DFT results

## TaCo (space group Pnma)
PET-OMat-S (machine-learned potential) results
B_0: 223 GPa